Computed values

Crystal	Symmetry	Method	Result
Ba2N4O5SrW2Zr	Cc, monoclinic	r2SCAN+rVV10	unit cell volume (Z = 4) 853.2 Å³; volume per atom 14.22 Å³
Pt8Te	I4/mmm, tetragonal	DFT (PBEsol)	cell volume V (Z = 2) 282.8 Å³; volume per atom 15.71 Å³
Ni4ReY	F-43m, cubic	DFT (r2SCAN)	unit cell volume 324.5 Å³; number of atoms in the cell 24; volume per atom 13.52 Å³
Cl6Cu3LiNa2	P31m, trigonal	PET-OMat-S+D3(BJ) (machine-learned potential)	conventional cell volume 257.8 Å³; number of formula units Z 1
AuO2Pd	P6_3/mmc, hexagonal	DFT (r2SCAN)	unit cell volume (8 atoms) 114.8 Å³
FeTe4	P2_1/c, monoclinic	r2SCAN+rVV10	unit-cell volume 264.7 Å³; number of formula units Z 2
Ca2CdSeO6	Fm-3m	hybrid DFT (HSE06)	volume of the conventional unit cell (Z = 4) 489.3 Å³
Al5RhY	P4/mmm, tetragonal	DFT (r2SCAN)	unit cell volume (Z = 1) 125.5 Å³; volume per atom 17.93 Å³